Computed values

## Li3 Mg1 Nb1 O5 in P-1, No. 2
r²SCAN results
unit cell volume: 184.6 Å³
number of formula units Z: 2
volume per atom: 9.230 Å³

## ZrSiC2 in P3m1
SevenNet-0 (machine-learned potential) results
unit cell volume (12 atoms): 159.7 Å³

## Hg1 O48 Re12 Sr6 in P222, No. 16
r²SCAN results
unit cell volume: 1328 Å³
number of atoms in the cell: 67
volume per atom: 19.82 Å³

## C2 Ge1 Si9 in P3m1, No. 156
PET-MAD-S 1.6 (machine-learned potential) results
unit cell volume: 205.1 Å³
number of formula units Z: 1

## Ca4 O10 V3 in I4/mmm, No. 139
GGA-PBEsol results
remark: doubtful
volume of the unit cell: 376.1 Å³
number of atoms in the cell: 34
volume per atom: 11.06 Å³

## CdSiP2 in I-42d
r2SCAN+rVV10 results
cell volume V: 336.2 Å³
number of atoms in the cell: 16

## Mg3 Ni1 Rh2 in Cmmm, No. 65
r²SCAN results
unit cell volume (12 atoms): 173.8 Å³

## Ta3NbB4S2 in P3m1
r2SCAN+rVV10 results
cell volume: 132.6 Å³
number of formula units Z: 1
volume per atom: 13.26 Å³